Simulation summary

CaAuBi₂ (I4/mmm) was studied in r²SCAN+rVV10, where its states at Fermi level with spin-orbit coupling equals 0.33 per eV per atom. Mn₃Cr₂Te₈ (P3̄m1) was studied in r²SCAN+rVV10, where its states at Fermi level with spin-orbit coupling equals 0.38 per eV per atom. Sc₄SiC₂Bi (P6̄m2) was studied in r2SCAN, where its states at Fermi level with spin-orbit coupling equals 0.31 per eV per atom. PuTc₄As₂ (Cmmm) was studied in r2SCAN, where its states at Fermi level with spin-orbit coupling equals 0.23 per eV per atom. Y₂PtIn₈ (P4/mmm) was studied in r2SCAN, where its states at Fermi level with spin-orbit coupling equals 0.36 per eV per atom. Within r2SCAN, InNb₆Te₈ (P6̄) is found to have a states at Fermi level with spin-orbit coupling of 0.36 per eV per atom. Ca₆AgAu₃ (P2₁/m) was studied in r2SCAN, where its states at Fermi level with spin-orbit coupling equals 0.61 per eV per atom. Within r2SCAN, Hf₆CuTe₂ (P6̄2m) is found to have a states at Fermi level with spin-orbit coupling of 0.40 per eV per atom. La₈Sb₄Te₃ (C2/m) was studied in r²SCAN+rVV10, where its states at Fermi level with spin-orbit coupling equals 0.54 per eV per atom. Ba₃PtIn (C2/m) was studied in r2SCAN, where its states at Fermi level with spin-orbit coupling equals 0.70 per eV per atom. Within r2SCAN, V₅W₂Cr (I4/mmm) is found to have a states at Fermi level with spin-orbit coupling of 1.08 per eV per atom and a cohesive energy with spin-orbit coupling of 5.23 eV/atom. FeIrS₄ (P2₁/c) was studied in r2SCAN, where its states at Fermi level with spin-orbit coupling equals 0.55 per eV per atom and its cohesive energy with spin-orbit coupling equals 4.22 eV/atom. GeSb₄Te₄ (P3̄m1) was studied in r²SCAN+rVV10, where its states at Fermi level with spin-orbit coupling equals 0.017 per eV per atom. Within r2SCAN, Ca₂Pt₄Al₃ (Cmce) is found to have a states at Fermi level with spin-orbit coupling of 0.36 per eV per atom and a cohesive energy with spin-orbit coupling of 5.03 eV/atom. Within r²SCAN+rVV10, Ag₂TiV₂Te₆ (C2/m) is found to have a states at Fermi level with spin-orbit coupling of 0.25 per eV per atom. Within r2SCAN, Ca₆PtAu₅ (Cmmm) is found to have a states at Fermi level with spin-orbit coupling of 0.59 per eV per atom. Within r2SCAN, Mg₈Au₂Ga (Immm) is found to have a states at Fermi level with spin-orbit coupling of 0.28 per eV per atom. Within r2SCAN, Hf₂Fe₃Ge (R3̄m) is found to have a states at Fermi level with spin-orbit coupling of 0.40 per eV per atom. Sr2AgAu2 (Immm) was studied in r2SCAN, where its states at Fermi level with spin-orbit coupling equals 0.48 per eV per atom. Rh₂PtSn (P4/mmm) was studied in r2SCAN, where its states at Fermi level with spin-orbit coupling equals 0.77 per eV per atom. Within r²SCAN+rVV10, Sr₂Sb₂Te (I4/mmm) is found to have a states at Fermi level with spin-orbit coupling of 0.19 per eV per atom. TiTaGe₂As₂ (P4mm) was studied in r2SCAN, where its states at Fermi level with spin-orbit coupling equals 0.23 per eV per atom. Y₂NiPt₄Ga₃ (P4̄m2) was studied in r2SCAN, where its states at Fermi level with spin-orbit coupling equals 0.48 per eV per atom. Within r2SCAN, Sc3Zr3PdTe2 (P-62m) is found to have a states at Fermi level with spin-orbit coupling of 0.70 per eV per atom.